Computed values

Compound	Symmetry	System	Theory	Remark	Result
BaCu2O4 (barium copper oxide)	I41/a	-	r2SCAN+U	-	ρ_calc 5.85 g/cm³; signed distance to the hull of all other phases (positive above) 47 meV atom⁻¹
HfMo3O8 (hafnium molybdenum oxide)	P63mc	-	HSE	-	theoretical energy band gap 2.2 eV
Zr2AgN (zirconium silver nitride)	Cmcm	-	r²SCAN	-	DOS at the Fermi level 0.36 per eV per atom
CrGeSe4	C2/m	-	r2SCAN+rVV10	-	net magnetic moment μ 0.0 μ_B/atom
AsNS2F6	C2/m	at 1 gigapascals	r2SCAN+D3(BJ)	-	lowest Γ-point phonon frequency excluding acoustic modes (imaginary reported as negative) 65.43 cm^-1
SrVO2(SeO3)F	Pbca	N atom occupying an O lattice site (N_{O}), on the 8c site with fractional coordinates (0.23, 0.04, 0.06)	r2SCAN with HSE06 band edges	further charges may be stable	transition level ε(3+/1+) measured from the VBM 0.96 eV; transition level ε(3+/1+) measured down from the CBM 3.53 eV; transition level ε(1+/0) measured from the VBM 1.99 eV; donor ionization energy (1+/0) 2.50 eV; acceptor ionization energy (0/1−) 2.17 eV; transition level ε(0/1−) measured down from the CBM 2.32 eV
Sr5Cu2O8 (strontium copper oxide)	I4/mmm	(101) face	r2SCAN+U	-	surface ionization potential 4.8 eV
ScTi2NiCu2Al3	Amm2	-	r²SCAN	-	intensity reflection coefficient at 450 nm 49 %; intensity reflection coefficient at 550 nm 54 %; intensity reflection coefficient at 633 nm 56 %; intensity reflection coefficient at 650 nm 56 %
AlIn2N2Sb	Cm	-	MACE-MPA-0 (machine-learned potential)	doubtful: it relaxed to a cell whose proportions differ from the given one's by over 8%	Hill shear modulus 25.86 GPa; VRH Young's modulus 70.41 GPa; Voigt-Reuss-Hill Poisson ratio ν_VRH 0.361; longitudinal sound speed in the polycrystalline material 4.474 km s⁻¹; polycrystalline transverse sound velocity 2.086 km s⁻¹; elastic-constant Debye temperature TD 262.4 K
film of hexagonal Co (0001) on MgTiO3 (0001)	-	-	r2SCAN+rVV10	-	shortest interatomic distance across the interface 2.74 Å; interface dipole potential step ΔV 1.43 eV
Sc8P4S3	C2/m	-	r²SCAN	-	worst-axis resistivity scaling figure of merit ρ0 × λ 29.0 ×10⁻¹⁶ Ω m²
monoclinic Nb12O29	-	-	r2SCANh	-	theoretical energy band gap 0.0 eV